DFT results

cubic intermetallic LiZn (Pm$\bar{3}$m)
functional: DFT (PBE)
unit cell volume (Z = 1): 29.34 Å³

trigonal NaIrS$_2$ (sodium iridium sulfide) (P3m1)
functional: HSE06 hybrid DFT
unit cell volume: 77.62 Å³
number of formula units Z: 1

orthorhombic intermetallic NbVNi$_2$ (Imma)
functional: HSE03
unit cell volume (16 atoms): 208.4 Å³

cubic VIrSi (vanadium iridium silicide) (F$\bar{4}$3m)
functional: DFT (PBEsol)
unit cell volume: 185.0 Å³
number of atoms in the cell: 12